Simulation summary

Compound; Symmetry; System; Method; Remark; Result
NZP-type calcium titanium phosphate; -; -; r2SCAN; -; "centroid of the Ca-projected phonon DOS 162 cm⁻¹; centroid of the Ti-projected phonon DOS 330 cm⁻¹; centroid of the P-projected phonon DOS 642 cm⁻¹; centroid of the O-projected phonon DOS 508 cm⁻¹"
cubic ZnIrCrTi; F-43m; -1% uniaxial strain along [001]; r2SCAN-L; -; "density of states N(E) averaged over approximately E_F ± 0.2 eV 0.208 states/eV per atom; average electron speed at the Fermi level 2.222 10⁵ m/s; spin polarization near E_F -23.62 %; largest on-site spin moment 3.089 μ_B; tension-positive uniaxial stress -1.397 GPa"
trigonal Mn2AgLaSr3O9; P3; -; r2SCAN+U; the magnetic order is undecided; "largest local moment 2.60 μ_B; volume magnetization μ_0M 0.00 T; E(lowest non-FM order) − E(FM) -3 meV per magnetic atom"
monoclinic CuNa2Br4; C2/m; -; r2SCAN+rVV10; -; energy separation to the next valence band of the same spin 0.15 eV
Rb4Pu3HfS8; R-3m; -; r2SCAN+rVV10; -; "ρλ along the worst axis 323 ×10⁻¹⁶ Ω m²; spin polarization of the current 100 %"
BaAu2AsSe4; I222; -; r2SCAN+rVV10; -; "unscreened Drude plasma energy 1.70 eV; lowest principal unscreened plasma frequency 1.42 eV; lowest plasmon energy 0.54 eV; interband absorption onset energy 0.73 eV; transparency bandwidth above the plasmon resonance 0.18 eV; opaque-surface solar absorptance α_sol 68 %"
tetragonal SnPdCu2S4; I-42m; -; r2SCAN; -; "ρλ along the worst axis 18.7 ×10⁻¹⁶ Ω m²; spin polarization of the current 1 %"
monoclinic CaGeBr4; C2; -; r2SCAN+rVV10; -; "hole effective mass m_h* at 19° to the [10−1] axis 0.84 mₑ; hole effective mass along [010] 1.2 mₑ; hole effective mass m_h* at 22° to the [101] axis 2.8 mₑ"
orthorhombic Ga9Co3Gd2; Cmcm; -; r2SCAN; -; atomic volume 15.6 Å^3/atom
1L-MgPSe3/1L-BiOBr; -; -; r2SCAN+rVV10 with HSE06 band edges; this method failed a lab check: barrier for holes; E_v(bottom layer) - E_v(top layer) -1.362 eV
tetragonal Rh6CoMn; P4/mmm; -; r2SCAN + SOC; -; "Co orbital moment for magnetization along the c axis 0.093 μ_B; m_orb(Co) for M ∥ a 0.077 μ_B"
LaAg2O4; I41/a; -; r2SCAN; -; atomic volume 13.8 Å^3/atom
Ge2ClF4; P1; -; r2SCAN; -; "ΔE_hull 45 meV/atom; cohesive energy E_c 3.82 eV atom⁻¹; ρ 3.24 g cm⁻³"
tetragonal OsK2O2Br4; I4/mmm; -; r2SCAN+rVV10; -; "ΔE_hull 35 meV/atom; cohesive energy E_c 3.69 eV atom⁻¹; ρ 4.43 g cm⁻³; formation energy with SOC -1.238 eV atom⁻¹"
orthorhombic BaCuPO4F; P2_12_12_1; at 600 K; r2SCAN; -; "lattice heat conductivity 1.1 W m⁻¹ K⁻¹; isotopically pure lattice thermal conductivity 1.1 W m⁻¹ K⁻¹; lattice thermal conductivity of a polycrystal with 100 nm grains 1.0 W m⁻¹ K⁻¹; lattice thermal diffusivity 0.39 mm²/s; constant-volume heat capacity 2.86 MJ/(m³ K); anharmonic phonon linewidth as a percentage of phonon frequency (weighted by heat capacity) 6.8"
triclinic Ga2ZnTeSe3; P1; -; r2SCAN + SOC; -; Seebeck coefficient at zero doping and T = 900 K -498 uV/K